With HSE06 hybrid DFT, we obtain for Ag on Zn's site next to Sn on Zn's site in wurtzite ZnO (P63mc) a transition level above valence band (+2/+1) of 0.41 eV and a transition level below conduction band (+2/+1) of 2.12 eV.
With HSE06 hybrid DFT, we obtain for V_In in Bi3InMo2O12 (C2/c, no. 15) (remark: further charges may be stable) a transition level above valence band (+2/+1) of 0.65 eV, a transition level below conduction band (+2/+1) of 3.30 eV, a transition level above valence band (+1/-3) of 1.70 eV and a transition level below conduction band (+1/-3) of 2.26 eV.
Calculations on H_i in AgZnGaS3 (Cm, no. 8) with r2SCAN with HSE06 band edges yield a transition level above valence band (+1/-1) of 1.57 eV and a transition level below conduction band (+1/-1) of 0.36 eV.
With r2SCAN with HSE06 band edges, we obtain for H_i in Ruddlesden–Popper BaLa2In2O7 a transition level above valence band (+1/-1) of 2.75 eV and a transition level below conduction band (+1/-1) of 1.34 eV.
Calculations on Co_Cd in Ag2CdO4 (I41/a, no. 88) with r2SCAN with HSE06 band edges (remark: further charges may be stable) yield a transition level above valence band (+1/0) of 1.34 eV and a transition level below conduction band (+1/0) of 0.82 eV.
With r2SCAN with HSE06 band edges, we obtain for H_i in Cd4BeS5 (I-4, no. 82) a transition level above valence band (+1/-1) of 2.04 eV and a transition level below conduction band (+1/-1) of 0.56 eV.
Calculations on Ga vacancy in Ga4Sb3As (I-42m) with r2SCAN+rVV10 with HSE06 band edges (remark: further charges may be stable) yield a transition level above valence band (+1/-1) of 0.03 eV, a transition level below conduction band (+1/-1) of 0.85 eV, a transition level above valence band (-1/-2) of 0.38 eV, a transition level below conduction band (-1/-2) of 0.49 eV, a transition level above valence band (-2/-3) of 0.68 eV and a transition level below conduction band (-2/-3) of 0.19 eV.
With r2SCAN+rVV10 with HSE06 band edges, we obtain for Fe_Nb in KCu2NbSe4 (Ama2, no. 40) a transition level above valence band (+1/0) of 0.34 eV, a transition level below conduction band (+1/0) of 1.87 eV, a transition level above valence band (0/-1) of 0.90 eV, a transition level below conduction band (0/-1) of 1.31 eV, a transition level above valence band (-1/-2) of 1.43 eV and a transition level below conduction band (-1/-2) of 0.79 eV.
With r2SCAN with HSE06 band edges, we obtain for Mg on Al's site in Sr3Al3Ge2SbO14 (P321) (remark: further charges may be stable) a transition level above valence band (0/-1) of 1.78 eV and a transition level below conduction band (0/-1) of 3.69 eV.
Calculations on La on Hf's site next to Sc on Hf's site in HfO2 (Pca21) with PBE0 (remark: the host may rearrange around La_Hf–Sc_Hf(+1); the host may rearrange around La_Hf–Sc_Hf(0)) yield a transition level above valence band (+1/0) of 0.90 eV.
With r2SCAN with HSE06 band edges, we obtain for H_i in La2YRhO6 (P21/c, no. 14) (remark: further charges may be stable) a transition level above valence band (+1/-1) of 2.27 eV and a transition level below conduction band (+1/-1) of 1.36 eV.
With DD-RSH-CAM, we obtain for H_i in BaSi7N10 (Pc, no. 7) a transition level above valence band (+1/-1) of 3.84 eV and a transition level below conduction band (+1/-1) of 2.47 eV.